Within vdW-DF3-opt1, ordered Mg0.5Cd0.25Zn0.25Se (Cm, no. 8) is found to have a unit cell volume of 412.2 Å³ and a number of atoms in the cell of 16.

RbSnH (P2_1/m, no. 11) was studied in r²SCAN, where its unit cell volume equals 183.9 Å³ and its number of formula units Z equals 2.

Within PET-OMat-S (machine-learned potential), MnCdTe2 (R3m, no. 160) (remark: not the ground state) is found to have a unit cell volume (hexagonal axes) of 409.3 Å³ and a number of formula units Z of 3.

Within r²SCAN, LuYCo4 (Immm) is found to have a unit cell volume (Z = 2) of 204.7 Å³.

HfRuTi2O8 (P2, no. 3) was studied in PBE, where its unit cell volume equals 149.3 Å³ and its number of atoms in the cell equals 12.

Within PBEsol, RuInSn (P4/mbm) is found to have a unit cell volume of 237.6 Å³ and a number of atoms in the cell of 12.

BiAsO4 (C2/c, no. 15) was studied in r²SCAN, where its unit cell volume equals 272.4 Å³ and its number of formula units Z equals 4.

Within PBEsol, CrFe2Al (Fm-3m) (remark: doubtful) is found to have a unit cell volume (Z = 4) of 175.3 Å³ and a volume per atom of 10.96 Å³.